Simulation summary

r²SCAN+D4 run on YCuI4 (C2/m) finished: unit cell volume (Z = 4) = 887.8 Å³
r²SCAN run on Cs2SnF6 (Fm-3m) finished: unit cell volume = 770.4 Å³, number of formula units Z = 4
r²SCAN run on YCu2Zn (P6_3/mmc) finished: unit cell volume (8 atoms) = 136.2 Å³
r²SCAN run on NiCu2Ga5 (R-3m) finished: unit cell volume (hexagonal axes) = 354.2 Å³, number of atoms in the cell = 24